Computed values

intermetallic Ba₅Pd₂ (C2/c, No. 15) by r2SCAN meta-GGA (remark: elastically unstable) → elastic stiffness constant C46 0.4 GPa
PdHg(101) (P4/mmm)/LiH(100) (Fm3̄m) interface by r2SCAN+rVV10 (remark: this method failed a lab check: work of separation) → W_sep 0.69 J m-2
Sc₆Te₂S (C2/m, No. 12) by r2SCAN meta-GGA → ρλ product along the least favorable axis 60.5 ×10⁻¹⁶ Ω m²
beryllium cadmium zinc selenide (Be₂CdZnSe₄) (R3m, No. 160) by DFT (PBEsol) → B0 65 GPa